Computed values

When CrAu4 in C2/m, monoclinic is calculated with DFT (PBEsol), the lattice constant a is 9.065 Å, the lattice constant b is 3.977 Å, the lattice constant c is 6.409 Å, the density is 16.95 g/cm³, the mean distance to the nearest neighbour is 2.815 Å and the β of the conventional cell is 134.6 °.